{"formula": "PbCu2S2", "sg": "I4/mmm", "xc": "AM05", "unit cell volume [Å³]": 172.0, "number of atoms in the cell": 10}
{"formula": "In2CuNi2", "sg": "P3m1", "xc": "PET-OMat-S (machine-learned potential)", "unit-cell volume [Å³]": 81.82, "number of atoms in the cell": 5}